{"formula": "BiIn₂Te₄", "sg": "P4/nnc, No. 126", "case": "at 600 kelvin", "xc": "r2SCAN+rVV10", "intragrain lattice thermal conductivity along a for a grain size of 100 nm [W m-1 K-1]": 0.43, "intragrain lattice thermal conductivity along b for a grain size of 100 nm [W m-1 K-1]": 0.43, "c-axis κ_ph within one 100 nm crystallite [W m-1 K-1]": 0.81}
{"formula": "Ba₁₅PbO₄F₂₄", "sg": "Cm, No. 8", "xc": "PBE0", "crystallographic density D_x [g/cc]": 4.90, "energy above the convex hull of competing phases [meV/atom]": 54}
{"formula": "FeAl₂I₈", "sg": "C2/m, No. 12", "xc": "r2SCAN+U+rVV10", "energy offset ΔE to the next same-spin valence band [eV]": 0.00}
{"formula": "Tl₂HgUS₄", "sg": "P2/m, No. 10", "xc": "r2SCAN+rVV10", "formation energy per atom [eV/atom]": -0.74}
{"formula": "BaSrMnSe₃", "sg": "Pnma, No. 62", "case": "(100) slab, outermost layer Sr, subsurface Se, Ba, Se, Mn and Se", "xc": "r2SCAN+rVV10", "empty surface state depth below E_C [eV]": 0.41, "tensile surface stress τ averaged over in-plane directions [N/m]": -0.3}
{"formula": "R-3m RbSmS2(11-20) on Pnma YCuS2(001)", "xc": "r2SCAN+rVV10", "work of separation W_sep [J/m^2]": 0.62, "minimum atom–atom distance between film and substrate [angstrom]": 2.17, "interface dipole barrier [eV]": -1.07}
{"formula": "Pd₃Au₂In₈", "sg": "Cmmm, No. 65", "xc": "DFT-r2SCAN", "Fermi-level DOS including spin-orbit effects [per eV per atom]": 0.32}
{"formula": "Rb₃UPu₂Te₆", "sg": "C2/m, No. 12", "xc": "r2SCAN+rVV10", "effective density of states at the valence band edge at 300 K [per cm³]": 1.2e+20, "energy offset ΔE to the next same-spin valence band [eV]": 0.03, "energy offset to the valence-band maximum of the other spin channel [eV]": 1.23}
{"formula": "Ti₃AuN", "sg": "Pm-3m, No. 221", "xc": "DFT-r2SCAN", "net spin moment [μB/atom]": 0.23}
{"formula": "Cs₃RbPd₂Te₄", "sg": "C2, No. 5", "xc": "DFT-HSE06", "computed E_g [eV]": 1.27}
{"formula": "Ti₄NiSi", "sg": "P4/mcc, No. 124", "xc": "DFT-r2SCAN", "shear elastic modulus [GPa]": 53}
{"formula": "BaCa₂P₂", "sg": "P-3m1, No. 164", "xc": "r2SCAN+rVV10", "hole effective mass m_h* in the (001) plane [m₀]": 1.7, "m_h* (∥ c) [m₀]": 3.0}
{"formula": "NiRh4Pt5", "sg": "Pmmm", "xc": "DFT-r2SCAN", "Bader volume averaged over Ni sites [Å^3]": 10.3, "Bader volume averaged over Rh sites [Å^3]": 13.5, "Bader volume averaged over Pt sites [Å^3]": 15.8}
{"formula": "Y4CrGa12", "sg": "Im-3m", "xc": "DFT-r2SCAN", "principal EFG component V_zz at the Y site [×10²¹ V/m²]": 2.64, "asymmetry parameter of the electric field gradient at Y": 0.00, "principal EFG component V_zz at the Cr site [×10²¹ V/m²]": 0.00}
{"formula": "Hf₂SnP", "sg": "R3m, No. 160", "xc": "DFT-r2SCAN", "optical dielectric constant (real part, 633 nm)": 4.0, "ε_2 at 633 nm": 18}
{"formula": "Mg₂AuCu", "sg": "P4/mmm, No. 123", "xc": "DFT-PBEsol", "frequency of the lowest Γ-point optical mode (negative values denote imaginary frequencies) [cm⁻¹]": 45.87}
{"formula": "LiSr₂AgAs₂", "sg": "P-6m2, No. 187", "case": "cell parameters taken from LiSr₂AgP₂", "xc": "HSEsol", "computed min. direct gap [eV]": 1.146}
{"formula": "tetragonal tungsten disilicide (101)/tetragonal boron phosphate (100)", "xc": "r2SCAN+rVV10 with HSE06 band edges", "remark": "this method failed a lab check: a barrier's change between two metals on one substrate", "n-type SBH [eV]": 2.57, "p-type SBH [eV]": 7.07}
{"formula": "In₄GaAsSb₄", "sg": "Imm2, No. 44", "case": "+2.4% biaxial (001) strain at constant perpendicular cell length", "xc": "DFT-r2SCAN", "mean nearest-neighbor separation [angstrom]": 2.786, "shortest Sb–neighbor distance in the first coordination shell [angstrom]": 2.742, "longest Sb bond length in the first coordination shell [angstrom]": 2.862}
{"formula": "La₂PtCu₃", "sg": "Fmmm, No. 69", "xc": "DFT-r2SCAN", "5d orbital population per La atom (occupied states)": 2.2, "lanthanum 5d band centre (filled states only, Fermi level at zero) [eV]": -2.55, "4f orbital population per La atom (occupied states)": 0.2, "lanthanum 4f band centre (filled states only, Fermi level at zero) [eV]": -2.23, "5d orbital population per Pt atom (occupied states)": 9.1, "platinum 5d band centre (filled states only, Fermi level at zero) [eV]": -3.37}
{"formula": "Nd4S3Br6", "sg": "C2/c", "xc": "r2SCAN+rVV10", "formation energy per atom [eV/atom]": -2.28}
{"formula": "LiBO2", "sg": "I-42d", "case": "holes", "xc": "r2SCAN with spin–orbit coupling", "thermopower S with 1e+18 carriers/cm³ at 600 K [uV/K]": 810, "thermopower S with 1e+19 carriers/cm³ at 600 K [uV/K]": 612, "thermopower S with 1e+20 carriers/cm³ at 600 K [uV/K]": 415, "thermopower S with 1e+21 carriers/cm³ at 600 K [uV/K]": 230}
{"formula": "Nb₆InSn", "sg": "Pm-3, No. 200", "case": "under uniaxial strain of -2% in the [001] direction", "xc": "PET-MAD-S 1.6 (machine-learned potential)", "atomic volume [Å^3/atom]": 18.7}
{"formula": "K2Zn(N3)N", "sg": "C2/m", "xc": "r2SCAN+rVV10", "net spin moment [μB/atom]": 0.00}